DFT results

amorphous Co₇₁Zr₇P₂₂
functional: r²SCAN
remark: a learned potential made the glass
ρ: 7.860 g/cm^3
ΔEf: -0.252 eV per atom

rhombohedral AgScSeS (space group R3m)
functional: HSE
mass density: 5.265 g/cm^3
avg. NN distance rNN: 2.682 Å
length of lattice vector a: 3.843 Å
c-axis lattice parameter: 19.52 Å
average nearest-neighbor distance at the 6-coordinate Sc site: 2.658 Å

monoclinic Au₂Hf₂O₅ (space group P2₁/c)
functional: r2SCAN+rVV10
mass density: 12.30 g/cm^3
energy above the convex hull of competing phases: 112 meV/atom
cohesive energy: 6.41 eV per atom
DOS at the Fermi level: 0.14 per eV per atom

α-BaSn(PO₄)₂
functional: r²SCAN
mass density: 4.34 g/cm^3
energy above the convex hull of competing phases: -29 meV/atom
cohesive energy: 5.49 eV per atom
lab value: density = 4.369 g/cm³ (single crystal, 298 K, X-ray density, single-crystal X-ray diffraction)

trigonal MoMnSb₂ (space group P3̄m1)
functional: r2SCAN+rVV10
mass density: 7.63 g/cm^3
energy above the convex hull of competing phases: 145 meV/atom
cohesive energy: 3.75 eV per atom
DOS at the Fermi level: 0.44 per eV per atom

Sm2Cu2Cd (space group P4/mbm)
functional: r2SCAN+rVV10
mass density: 8.34 g/cm^3
energy above the convex hull of competing phases: -3 meV/atom
DOS at the Fermi level: 0.82 per eV per atom

orthorhombic SrMoO₃ (space group Ibam)
functional: r2SCAN+U
mass density: 5.98 g/cm^3
lab value: SrMoO3 (perovskite, Pm-3m): density = 6.12 g/cm³ (from unit-cell volume)

hexagonal TiW₃P₄ (space group P6̄m2)
functional: r²SCAN
mass density: 10.29 g/cm^3
cohesive energy: 5.94 eV per atom
DOS at the Fermi level: 0.324 per eV per atom

Zn8TeSe7 (space group F-43m)
functional: r²SCAN
mass density: 5.33 g/cm^3
energy above the convex hull of competing phases: 13 meV/atom
cohesive energy: 2.79 eV per atom

PbFCl-type CaHCl (space group P4/nmm)
functional: r2SCAN+rVV10
mass density: 2.59 g/cm^3
energy above the convex hull of competing phases: -42 meV/atom
cohesive energy: 3.76 eV per atom
lab value: density = 2.45 g/cm³ (PbClF type, 298 K)

ZnAu (space group R-3m), 1 + 1 superlattice
functional: r²SCAN
mass density: 13.67 g/cm^3
avg. NN distance rNN: 2.741 Å
length of lattice vector a: 2.916 Å
c-axis lattice parameter: 12.98 Å
Au–neighbour distance averaged over the 12 closest atoms: 2.829 Å
Zn–neighbour distance averaged over the 12 closest atoms: 2.829 Å

Mg3SeS2 (space group P-3m1)
functional: r²SCAN
mass density: 3.24 g/cm^3
energy above the convex hull of competing phases: 16 meV/atom
cohesive energy: 3.85 eV per atom

LuTe3 (space group Cmcm)
functional: r2SCAN+rVV10
mass density: 7.96 g/cm^3
cohesive energy: 3.96 eV per atom
DOS at the Fermi level: 0.20 per eV per atom

orthorhombic La₃YBi₃Sb (space group Amm2)
functional: r²SCAN
mass density: 7.409 g/cm^3
avg. NN distance rNN: 3.239 Å
length of lattice vector a: 4.635 Å
length of lattice vector b: 13.09 Å
c-axis lattice parameter: 9.265 Å
Sb–neighbour distance averaged over the 6 closest atoms: 3.257 Å

tetragonal Sr₃Pd₁₅Bi₂ (space group P4/mmm)
functional: r²SCAN
mass density: 10.48 g/cm^3
energy above the convex hull of competing phases: 103 meV/atom
cohesive energy: 3.89 eV per atom
DOS at the Fermi level: 0.46 per eV per atom

orthorhombic Ba₃MgO₄ (space group Pmmm)
functional: r²SCAN
mass density: 5.59 g/cm^3
energy above the convex hull of competing phases: 144 meV/atom
cohesive energy: 5.07 eV per atom